DFT-r2SCAN gives CuGeF6 (P21/c) an energy above the ground-state hull of 11 meV per atom, a cohesive energy (E_coh) of 3.96 eV per atom and a volumetric mass density of 4.56 g cm⁻³. r²SCAN+rVV10 predicts that K3LiPa3S8 (R-3m) has an energy above the ground-state hull of 76 meV per atom, a cohesive energy (E_coh) of 5.05 eV per atom and a volumetric mass density of 4.32 g cm⁻³. DFT-r2SCAN gives monoclinic Na3Tl2InO6 (C2/m) an energy above the ground-state hull of 3 meV per atom, a cohesive energy (E_coh) of 3.67 eV per atom, a volumetric mass density of 7.28 g cm⁻³ and an E_form (SOC) of -1.416 eV per atom. DFT-r2SCAN predicts that trigonal TlY(SO4)2 (P-3m1) has an energy above the ground-state hull of 23 meV per atom, a cohesive energy (E_coh) of 4.95 eV per atom, a volumetric mass density of 3.92 g cm⁻³ and an E_form (SOC) of -2.030 eV per atom. r²SCAN+rVV10 gives monoclinic C14H9BrN2O2 (P2_1) an energy above the ground-state hull of 322 meV per atom, a cohesive energy (E_coh) of 5.27 eV per atom and a volumetric mass density of 1.79 g cm⁻³. r²SCAN+rVV10 predicts that rhombohedral Cs2Re2S5 (R-3c) has an energy above the ground-state hull of 16 meV per atom, a cohesive energy (E_coh) of 4.61 eV per atom, a volumetric mass density of 5.14 g cm⁻³ and an E_form (SOC) of -0.931 eV per atom. r²SCAN+U gives triclinic La4MgTi3O12 (P-1) an energy above the ground-state hull of 2 meV per atom and a volumetric mass density of 6.11 g cm⁻³. DFT-r2SCAN gives triclinic MnGa2SeS3 (P1) an energy above the ground-state hull of 3 meV per atom, a cohesive energy (E_coh) of 3.78 eV per atom and a volumetric mass density of 3.86 g cm⁻³.